MACE-MPA-0 (machine-learned potential) gives SnGa2NiAg2La3 (Ima2, No. 46) a unit cell volume (36 atoms) of 845.0 Å³.
PET-OMat-S (machine-learned potential) gives InAlP2 (P3m1) a unit-cell volume of 93.98 Å³ and a number of atoms in the cell of 4.